Q: What does r2SCAN+rVV10 give for Ba₂Cs₂SbP (No. 35)?
A: The unit cell volume (24 atoms) is 1119 Å³.

Task: estimate the GFN1-xTB (tight binding) result for titania (No. 62) (remark: doubtful: it relaxed to a cell whose proportions differ from the given one's by over 8%).
Answer: cell volume (12 atoms) 178.1 Å³ and volume per atom 14.84 Å³